Simulation summary

| Formula | Space group | System | Theory | Result |
|---|---|---|---|---|
| Mg5STe4 | #119 | - | r²SCAN | lowest optical phonon at the zone centre (negative if imaginary) 43.19 cm⁻¹; mean linear thermal expansion coefficient at 300 K 5.143 10⁻⁶/K; mean Grüneisen parameter at 300 K 0.511; heat capacity at constant pressure at 300 K 232.5 J/(mol K); entropy at 298.15 K 360.0 J/(mol K) |
| Co8In | I4/mmm | (001) surface, 7.1 Å film | PBEsol+DMFT | electronic heat capacity coefficient γ 279.81 mJ/(mol K²) |